Simulation summary

r2SCAN gives AgCu₇ (P4/mmm, tetragonal) a mean force-constant self-term for Cu of 107 N/m and a mean force-constant self-term for Ag of 152 N/m.
r²SCAN+rVV10 predicts that KCs₂BP₂ (C2/m, monoclinic) has a mean force-constant self-term for Cs of 24 N/m, a mean force-constant self-term for K of 34 N/m, a mean force-constant self-term for B of 285 N/m and a mean force-constant self-term for P of 163 N/m.
r2SCAN gives Na4WO5 (P-1) a mean force-constant self-term for Na of 74 N/m, a mean force-constant self-term for W of 662 N/m and a mean force-constant self-term for O of 213 N/m.
r2SCAN gives La₂OSeF₂ (P6₃/m, hexagonal) a mean force-constant self-term for La of 175 N/m, a mean force-constant self-term for O of 126 N/m, a mean force-constant self-term for Se of 84 N/m and a mean force-constant self-term for F of 79 N/m.
r2SCAN predicts that AgCuHgSiS4 (I-4) has a mean force-constant self-term for Ag of 51 N/m, a mean force-constant self-term for Cu of 60 N/m, a mean force-constant self-term for Hg of 59 N/m, a mean force-constant self-term for Si of 269 N/m and a mean force-constant self-term for S of 152 N/m.
r²SCAN+rVV10 predicts that MnPS3 (P-31m) has a mean force-constant self-term for Mn of 68 N/m, a mean force-constant self-term for P of 379 N/m and a mean force-constant self-term for S of 152 N/m.
r2SCAN gives Pd₂MgCa₂ (Immm, orthorhombic) a mean force-constant self-term for Ca of 60 N/m, a mean force-constant self-term for Mg of 76 N/m and a mean force-constant self-term for Pd of 64 N/m.
r2SCAN gives TaHoBa₂O₆ (I4/m, tetragonal) a mean force-constant self-term for Ba of 90 N/m, a mean force-constant self-term for Ho of 265 N/m, a mean force-constant self-term for Ta of 465 N/m and a mean force-constant self-term for O of 170 N/m.
r²SCAN+rVV10 predicts that BiCa₃Te (Cmce, orthorhombic) has a mean force-constant self-term for Ca of 58 N/m, a mean force-constant self-term for Bi of 64 N/m and a mean force-constant self-term for Te of 75 N/m.
r²SCAN+rVV10 gives CdMg₂SeS₂ (Cmc2₁, orthorhombic) a mean force-constant self-term for Mg of 110 N/m, a mean force-constant self-term for Cd of 93 N/m, a mean force-constant self-term for Se of 119 N/m and a mean force-constant self-term for S of 127 N/m.
r²SCAN+U predicts that InFeMgO₄ (Imma, orthorhombic) has a mean force-constant self-term for Mg of 160 N/m, a mean force-constant self-term for Fe of 288 N/m, a mean force-constant self-term for In of 309 N/m and a mean force-constant self-term for O of 195 N/m.
r2SCAN gives Zn₄CdSe₄S (Imm2, orthorhombic) a mean force-constant self-term for Cd of 97 N/m, a mean force-constant self-term for Zn of 98 N/m, a mean force-constant self-term for Se of 137 N/m and a mean force-constant self-term for S of 140 N/m.
r2SCAN gives Fe₂As (P4/nmm, tetragonal) a mean force-constant self-term for Fe of 118 N/m and a mean force-constant self-term for As of 129 N/m.
r2SCAN gives CrTl₂O₄ (C2/m, monoclinic) a mean force-constant self-term for Tl of 33 N/m, a mean force-constant self-term for Cr of 956 N/m and a mean force-constant self-term for O of 232 N/m.
r2SCAN predicts that PtCdF₆ (R3̄, rhombohedral) has a mean force-constant self-term for Cd of 154 N/m, a mean force-constant self-term for Pt of 850 N/m and a mean force-constant self-term for F of 157 N/m.
r²SCAN+rVV10 gives Al₂BaCl₈ (P2/c, monoclinic) a mean force-constant self-term for Ba of 71 N/m, a mean force-constant self-term for Al of 269 N/m and a mean force-constant self-term for Cl of 93 N/m.